At the r²SCAN+rVV10 level, amorphous zinc gallium aluminum oxide (Ga/(Zn+Ga+Al) = 0.12, Al/(Zn+Ga+Al) = 0.1) (remark: a learned potential made the glass) shows a mass density ρ_m of 5.19 g/cc.
At the r²SCAN+rVV10 level, amorphous Si-Ca-O-N (cation ratio Si:Ca = 83:17, N/(N+O) = 0.05) (remark: a learned potential made the glass) shows a dens. of 2.479 g/cc, an elastic modulus of 73.580 GPa, a ⟨CN_cation⟩ of 4.279, a bond length averaged over all bonds of 1.805 Å and a formation energy E_f of -2.927 eV/atom.